Calculated properties

Cs2PbGa3F12 [R-3m]; r2SCAN; volume of the conventional unit cell (hexagonal axes, Z = 3) 889.9 Å³; volume per atom 16.48 Å³
Cu3WAs2 [P-4m2]; LDA; volume of the conventional unit cell (Z = 1) 84.65 Å³
RbScH4 [I-4m2]; MACE-MPA-0+D3(BJ) (machine-learned potential); volume of the conventional unit cell (12 atoms) 188.0 Å³
Zn2GeSe4 [P-42m]; r2SCAN+rVV10; volume of the conventional unit cell (7 atoms) 165.1 Å³
Fe4ZnN [C2/c]; r2SCAN; volume of the conventional unit cell 267.8 Å³; number of formula units Z 4
K2Pu3O8(SeO3)2 [P-1]; r2SCAN; volume of the conventional unit cell 353.6 Å³; number of atoms in the cell 21; volume per atom 16.84 Å³
pyrite FeS2 [Pa-3]; PET-MAD-S 1.6 (machine-learned potential); volume of the conventional unit cell 157.5 Å³; number of formula units Z 4
Zr3Ga [Pm-3m]; r2SCAN; volume of the conventional unit cell 81.93 Å³; number of atoms in the cell 4
LiAuSb [P4/nmm]; PET-OMat-S (machine-learned potential); volume of the conventional unit cell (Z = 2) 136.4 Å³
GdSi62N [R3m]; r2SCAN; volume of the conventional unit cell (hexagonal axes, 192 atoms) 3852 Å³
Ti5AgIn4 [P4/mmm]; PET-OMat-S (machine-learned potential); volume of the conventional unit cell 188.5 Å³; number of formula units Z 1
BeHgGeTe4 [I-4]; r2SCAN0; volume of the conventional unit cell (14 atoms) 421.2 Å³; volume per atom 30.09 Å³